Cu3Mn (space group Pm-3m), (111) facet | r2SCAN | E_vac − E_F: 4.57 eV
BaAs2O6 (space group C2/c), nitrogen replacing oxygen, site 8f at 0.18 0.38 0.04, in the growth that favours it most | r2SCAN with HSE06 band edges | formation energy ΔE_f with the Fermi level at the center of the bandgap: 3.80 eV